First-principles data

r²SCAN+rVV10 gives C₆H₁₂O₄S [P2₁] a bulk over shear modulus of 1.92, a longitudinal sound speed of 4.69 km/s, a transverse sound speed of 2.60 km/s, a mean sound speed of 2.89 km/s, a Debye temperature of 434 K and a minimum lattice thermal conductivity of 1.4 W/(m K).

DFT-PBEsol predicts that Ba2AgB2O6 [C2/m] has an energy of formation of -2.37 eV/atom.

r²SCAN+rVV10 gives Ba₄RhCu [P2/m] an elastic constant (C46) of -2.3 GPa.

DFT-r2SCAN gives Pu₂ON [R3̄m] a sizes of spin moments (with spin-orbit coupling, Pu) of 4.23 μB and a sizes of spin moments (with spin-orbit coupling, N) of 0.21 μB.

DFT-r2SCAN predicts that CsRbCa₂As₂ [P4mm] (remark: without LO-TO splitting) has a top optical phonon of 222 cm-1.

DFT-r2SCAN gives Y₆Cu₂Ag [Immm] a nearest neighbours (Cu–Cu) of 2.37 Å, a nearest neighbours (Y–Cu) of 2.79 Å and a nearest neighbours (Y–Ag) of 3.05 Å.

revPBE gives Sc3CrO6 [R-3] a spin moment of Cr of 2.42 μB.

DFT-HSE06 gives CaAg₂TiS₄ [I4̄2m] a calculated band gap of 2.33 eV.